With r2SCAN+rVV10, we obtain for BaSbF (P4/nmm) a net moment of 0.00 μB/formula unit.

Calculations on monoclinic InSbO4 (P2/c) with DFT (PBE) yield a net moment of 0.00 μB/formula unit.

Calculations on RbTlBr3 (C2/m) with r2SCAN meta-GGA yield a net moment of 0.00 μB/formula unit.

With r2SCAN meta-GGA, we obtain for orthorhombic FeRuSi4 (Cmce) a net moment of 0.00 μB/formula unit.

Calculations on brannerite-type ZnV2O6 (C2/m) with r2SCANh yield a net moment of 0.00 μB/formula unit.

With r2SCAN meta-GGA, we obtain for cubic Y3Ga5O12 (Ia-3d) a net moment of 0.00 μB/formula unit.

With r2SCAN+D4, we obtain for hexagonal ZrAt2 (P63/mmc) a net moment of 0.00 μB/formula unit.

With r2SCAN meta-GGA, we obtain for Ba16BiAl31O64 (P1) a net moment of 0.00 μB/formula unit.

With rSCAN, we obtain for cubic NbMn4In (F-43m) (remark: other calculations of this phase find no net moment) a net moment of 13.58 μB/formula unit.

With r2SCAN+U, we obtain for CeFeO3 (Pnma) a net moment of 1.0 μB/formula unit.

With DFT-LDA, we obtain for cubic USb (Fm-3m) (remark: another spin order may be lower) a net moment of 2.52 μB/formula unit.

With DFT (PBEsol), we obtain for monoclinic Gd2Sn2O7 (C2/m) (remark: another spin order may be lower) a net moment of 14.00 μB/formula unit.

Calculations on tetragonal YMn2Ge2 (I4/mmm) with r2SCAN meta-GGA yield a net moment of 0.00 μB/formula unit.

With r2SCAN+rVV10, we obtain for monoclinic Bi2Hf5S13 (C2/m) a net moment of 0.00 μB/formula unit.

Calculations on monoclinic K2VP2S7 (C2/m) with r2SCAN+rVV10 yield a net moment of 0.00 μB/formula unit.

With HSE06 hybrid DFT, we obtain for tetragonal Nd2ScNO3 (I4mm) (remark: another spin order may be lower) a net moment of 6.00 μB/formula unit.

With optPBE-vdW, we obtain for UPt2 (Cmcm) (remark: other calculations of this phase find no net moment) a net moment of 1.51 μB/formula unit.

With HSE06 hybrid DFT, we obtain for rutile PdO2 a net moment of 0.00 μB/formula unit.

Calculations on FeTa3O6 (P63/mcm) with DFT (PBE) yield a net moment of 0.00 μB/formula unit.

With r2SCAN meta-GGA, we obtain for Y2MgSe4 spinel a net moment of 0.00 μB/formula unit.

With r2SCAN meta-GGA, we obtain for orthorhombic Cu8O8(NO3) (Fmm2) a net moment of 1.0 μB/formula unit.

Calculations on monoclinic Li3MgNpO6 (C2) with r2SCAN meta-GGA yield a net moment of 0.00 μB/formula unit.

Calculations on monoclinic WCl4 (C2/m) with r2SCAN+D3 yield a net moment of 0.00 μB/formula unit.

Calculations on orthorhombic Si2N3H (Cmc21) with r2SCAN meta-GGA yield a net moment of 0.00 μB/formula unit.

Calculations on monoclinic Li4CoRuO6 (C2) with r2SCAN+U yield a net moment of 0.00 μB/formula unit.

With optB88-vdW, we obtain for orthorhombic TiFeB2 (Amm2) (remark: another spin order may be lower) a net moment of 1.67 μB/formula unit.

With r2SCAN meta-GGA, we obtain for tetragonal La2MgO4 (I4/mmm) a net moment of 0.00 μB/formula unit.

Calculations on rhombohedral perovskite LaCuO3 with r2SCAN meta-GGA yield a net moment of 0.00 μB/formula unit.

With r2SCAN+rVV10, we obtain for Y3GaO6 (Cmc21) a net moment of 0.00 μB/formula unit.

With HSE06 hybrid DFT, we obtain for cubic perovskite BaZrO3 a net moment of 0.00 μB/formula unit.

Calculations on Na2WO4 (Fd-3m) with r2SCAN meta-GGA yield a net moment of 0.00 μB/formula unit.

Calculations on orthorhombic Cs3Fe4Co2As6 (Immm) with r2SCAN meta-GGA yield a net moment of 0.00 μB/formula unit.